Calculated properties

## In4AlAs5 [R3m]
DFT-HSE06 results
unit-cell volume (hexagonal axes): 819.6 Å³
number of formula units Z: 3

## alpha-quartz SiO2 [P3221]
SCAN results
cell volume V: 112.7 Å³
number of formula units Z: 3

## TiNbMoGa [Cmm2]
r²SCAN+SOC results
conventional cell volume: 129.1 Å³
number of formula units Z: 2
volume per atom: 16.14 Å³

## BaCu3PSe5 [P1]
DFT-r2SCAN results
unit cell volume: 1912 Å³
number of formula units Z: 8

## TiTa4W [C2/m]
DFT-r2SCAN results
unit cell volume: 209.5 Å³
number of atoms in the cell: 12
volume per atom: 17.46 Å³

## GeSnO3 [R-3c]
MACE-MPA-0 (machine-learned potential) results
unit cell volume (hexagonal axes): 388.4 Å³
number of atoms in the cell: 30

## In4GaP3Sb2 [R3m]
SevenNet-0 (machine-learned potential) results
conventional cell volume (hexagonal axes): 871.1 Å³
number of atoms in the cell: 30

## zinc metaphosphate [C2/c]
DFT-HSE06 results
volume of the conventional unit cell (Z = 8): 868.3 Å³